When AgRhTi in C2/c is calculated with r²SCAN+SOC, the cell volume V is 186.0 Å³, the number of formula units Z is 4 and the volume per atom is 15.50 Å³.

We ran DFT-r2SCAN on Ti<sub>29</sub>N<sub>30</sub> in P3m1 and found that its unit cell volume is 559.3 Å³, its number of atoms in the cell is 59 and its volume per atom is 9.480 Å³.

When MoNb<sub>5</sub> in P-3m1 is calculated with DFT (LDA), the conventional cell volume (Z = 1) is 101.7 Å³.

When InCuLu in P-62m is calculated with r²SCAN+D3(BJ)-ATM, the cell volume V (Z = 3) is 176.5 Å³.

We ran PET-OMAD-S (machine-learned potential) on beta-tin nitride and found that its unit cell volume is 232.3 Å³ and its number of atoms in the cell is 14.

We ran PET-OMAD-S+D3(BJ) (machine-learned potential) on zinc-blende CdS in F-43m and found that its unit cell volume is 192.3 Å³, its number of atoms in the cell is 8 and its volume per atom is 24.03 Å³.

We ran DFT-r2SCAN on AlNiFeNb in F-43m and found that its unit cell volume is 211.8 Å³ and its number of formula units Z is 4.

We ran r²SCAN+rVV10 on CuYTe<sub>2</sub> in P2/m and found that its unit cell volume is 220.6 Å³ and its number of formula units Z is 2.